Crystal & Space group & System & Method & Remark & Result \\
\hline
SrZrGe2O7 & C2 & holes & r2SCAN with spin–orbit coupling & - & highest power factor over relaxation time (300 K) 10 ×10¹⁰ W/(m K² s); highest power factor over relaxation time (600 K) 16 ×10¹⁰ W/(m K² s); highest power factor over relaxation time (900 K) 16 ×10¹⁰ W/(m K² s) \\
SmVO₄ & I4₁/a & electron transport & r2SCAN with spin–orbit coupling & - & highest power factor over relaxation time (300 K) 24 ×10¹⁰ W/(m K² s); highest power factor over relaxation time (600 K) 35 ×10¹⁰ W/(m K² s); highest power factor over relaxation time (900 K) 35 ×10¹⁰ W/(m K² s) \\
normal spinel Mg₂SnO₄ & - & hole carriers & r2SCAN with spin–orbit coupling & - & highest power factor over relaxation time (300 K) 30 ×10¹⁰ W/(m K² s); highest power factor over relaxation time (600 K) 56 ×10¹⁰ W/(m K² s); highest power factor over relaxation time (900 K) 69 ×10¹⁰ W/(m K² s) \\
AgSCN & C2/c & holes & r2SCAN with spin–orbit coupling & - & highest power factor over relaxation time (300 K) 7.1 ×10¹⁰ W/(m K² s); highest power factor over relaxation time (600 K) 17 ×10¹⁰ W/(m K² s); highest power factor over relaxation time (900 K) 24 ×10¹⁰ W/(m K² s) \\
LaMgB₃O₇ & Cmme & hole carriers & r2SCAN with spin–orbit coupling & - & highest power factor over relaxation time (300 K) 14 ×10¹⁰ W/(m K² s); highest power factor over relaxation time (600 K) 22 ×10¹⁰ W/(m K² s); highest power factor over relaxation time (900 K) 24 ×10¹⁰ W/(m K² s) \\
NbCoSn & F4̄3m & electron transport & r2SCAN with spin–orbit coupling & The undoped crystal's own electrons and holes change the coefficient by 10 μV/K or more up to 10¹⁹ per cm³ at 900 K, and the second set's often at heavier doping and lower temperature too. Those values hang on the gap, and on giving electrons and holes the same relaxation time. HSE06 gives these bands a gap of 1.41 eV & highest power factor over relaxation time (300 K) 20 ×10¹⁰ W/(m K² s); highest power factor over relaxation time (600 K) 59 ×10¹⁰ W/(m K² s); highest power factor over relaxation time (900 K) 93 ×10¹⁰ W/(m K² s) \\
Ba2SnTe2S2 & P21/m & holes & r2SCAN with spin–orbit coupling & The undoped crystal's own electrons and holes change the coefficient by 10 μV/K or more up to 10¹⁸ per cm³ at 900 K, and the second set's often at heavier doping and lower temperature too. Those values hang on the gap, and on giving electrons and holes the same relaxation time. r2SCAN usually makes a gap too narrow. HSE06 gives these bands a gap of 1.30 eV & highest power factor over relaxation time (300 K) 3.4 ×10¹⁰ W/(m K² s); highest power factor over relaxation time (600 K) 8.9 ×10¹⁰ W/(m K² s); highest power factor over relaxation time (900 K) 14 ×10¹⁰ W/(m K² s) \\
Cu3PO4 & I-42m & holes & r2SCAN with spin–orbit coupling & The undoped crystal's own electrons and holes change the coefficient by 10 μV/K or more up to 10²¹ per cm³ at 300 K, up to 10²¹ at 600 K and up to 10²¹ at 900 K, and the second set's often at heavier doping and lower temperature too. Those values, of which some even have their sign reversed, hang on the overlap, and on giving electrons and holes the same relaxation time. r2SCAN can close a real gap. HSE06 gives these bands a gap of 1.26 eV & highest power factor over relaxation time (300 K) 3.6 ×10¹⁰ W/(m K² s); highest power factor over relaxation time (600 K) 0.46 ×10¹⁰ W/(m K² s) \\
La₂O₂(SO₄) & C2/c & electron transport & r2SCAN with spin–orbit coupling & - & highest power factor over relaxation time (with a coefficient of at least 100 microvolt per K, 300 K) 5.7 ×10¹⁰ W/(m K² s) \\
NiP₂Se₆ & C2 & hole carriers & r2SCAN with spin–orbit coupling & The undoped crystal's own electrons and holes change the coefficient by 10 μV/K or more up to 10¹⁸ per cm³ at 300 K, up to 10²⁰ at 600 K and up to 10²¹ at 900 K, and the second set's often at heavier doping and lower temperature too. Those values, of which some even have their sign reversed, hang on the gap, and on giving electrons and holes the same relaxation time. r2SCAN usually makes a gap too narrow. HSE06 gives these bands a gap of 0.56 eV & highest power factor over relaxation time (with a coefficient of at least 100 microvolt per K, 300 K) 8.1 ×10¹⁰ W/(m K² s) \\
BaSbO(BO₃) & Pnma & electron transport & r2SCAN with spin–orbit coupling & - & highest power factor over relaxation time (with a coefficient of at least 100 microvolt per K, 300 K) 7.6 ×10¹⁰ W/(m K² s) \\
InGa₇As₈ & F4̄3m & hole carriers & r2SCAN with spin–orbit coupling & The undoped crystal's own electrons and holes change the coefficient by 10 μV/K or more up to 10¹⁸ per cm³ at 900 K, and the second set's often at heavier doping and lower temperature too. Those values hang on the gap, and on giving electrons and holes the same relaxation time. r2SCAN usually makes a gap too narrow. HSE06 gives these bands a gap of 1.00 eV & highest power factor over relaxation time (with a coefficient of at least 100 microvolt per K, 300 K) 6.2 ×10¹⁰ W/(m K² s); highest power factor over relaxation time (with a coefficient of at least 100 microvolt per K, 600 K) 28 ×10¹⁰ W/(m K² s) \\
CdGa₄As₄S & R3m & electron transport & r2SCAN with spin–orbit coupling & - & highest power factor over relaxation time (300 K) 1.9 ×10¹⁰ W/(m K² s); highest power factor over relaxation time (600 K) 6.4 ×10¹⁰ W/(m K² s); highest power factor over relaxation time (900 K) 16 ×10¹⁰ W/(m K² s) \\
NaCaAlF6 & P321 & electrons & HSE06 with spin–orbit coupling & - & highest power factor over relaxation time (300 K) 3.2 ×10¹⁰ W/(m K² s); highest power factor over relaxation time (600 K) 9.1 ×10¹⁰ W/(m K² s); highest power factor over relaxation time (900 K) 17 ×10¹⁰ W/(m K² s) \\
Ba3Se2S & Immm & electrons & r2SCAN with spin–orbit coupling & - & highest power factor over relaxation time (300 K) 10 ×10¹⁰ W/(m K² s); highest power factor over relaxation time (600 K) 28 ×10¹⁰ W/(m K² s); highest power factor over relaxation time (900 K) 49 ×10¹⁰ W/(m K² s) \\
Ba2TiS4 & P21/m & holes & HSE06 with spin–orbit coupling & - & highest power factor over relaxation time (300 K) 14 ×10¹⁰ W/(m K² s); highest power factor over relaxation time (600 K) 23 ×10¹⁰ W/(m K² s); highest power factor over relaxation time (900 K) 26 ×10¹⁰ W/(m K² s) \\
zinc-blende GaP & - & electron transport & r2SCAN with spin–orbit coupling & - & highest power factor over relaxation time (with a coefficient of at least 100 microvolt per K, 300 K) 17 ×10¹⁰ W/(m K² s) \\
luzonite-type InGa₃P₄ & - & electron transport & HSE06 with spin–orbit coupling & - & highest power factor over relaxation time (300 K) 22 ×10¹⁰ W/(m K² s); highest power factor over relaxation time (600 K) 68 ×10¹⁰ W/(m K² s); highest power factor over relaxation time (900 K) 130 ×10¹⁰ W/(m K² s) \\
perovskite CaZrS3 & Pnma & holes & HSE06 with spin–orbit coupling & - & highest power factor over relaxation time (300 K) 8.9 ×10¹⁰ W/(m K² s); highest power factor over relaxation time (600 K) 23 ×10¹⁰ W/(m K² s); highest power factor over relaxation time (900 K) 36 ×10¹⁰ W/(m K² s) \\
CaPtF₆ & R3̄ & electron transport & HSE06 with spin–orbit coupling & The electrons are so heavy that they may hop rather than move in bands, which the calculation assumes & highest power factor over relaxation time (300 K) 21 ×10¹⁰ W/(m K² s); highest power factor over relaxation time (600 K) 20 ×10¹⁰ W/(m K² s); highest power factor over relaxation time (900 K) 17 ×10¹⁰ W/(m K² s) \\
Zn₂PdO₄ & Imma & electron transport & r2SCAN with spin–orbit coupling & The undoped crystal's own electrons and holes change the coefficient by 10 μV/K or more up to 10¹⁸ per cm³ at 300 K, up to 10¹⁹ at 600 K and up to 10²⁰ at 900 K, and the second set's often at heavier doping and lower temperature too. Those values hang on the gap, and on giving electrons and holes the same relaxation time. r2SCAN usually makes a gap too narrow. HSE06 gives these bands a gap of 1.53 eV & highest power factor over relaxation time (300 K) 15 ×10¹⁰ W/(m K² s); highest power factor over relaxation time (600 K) 44 ×10¹⁰ W/(m K² s); highest power factor over relaxation time (900 K) 67 ×10¹⁰ W/(m K² s) \\
In₂Se₃ & P3̄m1 & hole carriers & HSE06 with spin–orbit coupling & - & highest power factor over relaxation time (300 K) 43 ×10¹⁰ W/(m K² s); highest power factor over relaxation time (600 K) 84 ×10¹⁰ W/(m K² s); highest power factor over relaxation time (900 K) 120 ×10¹⁰ W/(m K² s) \\
KGaH₂ & Cmcm & electron transport & HSE06 with spin–orbit coupling & - & highest power factor over relaxation time (with a coefficient of at least 100 microvolt per K, 300 K) 4.7 ×10¹⁰ W/(m K² s); highest power factor over relaxation time (with a coefficient of at least 100 microvolt per K, 600 K) 15 ×10¹⁰ W/(m K² s); highest power factor over relaxation time (with a coefficient of at least 100 microvolt per K, 900 K) 33 ×10¹⁰ W/(m K² s) \\
KSbB₂O₆ & Cc & hole carriers & HSE06 with spin–orbit coupling & - & highest power factor over relaxation time (300 K) 9.5 ×10¹⁰ W/(m K² s); highest power factor over relaxation time (600 K) 12 ×10¹⁰ W/(m K² s); highest power factor over relaxation time (900 K) 12 ×10¹⁰ W/(m K² s) \\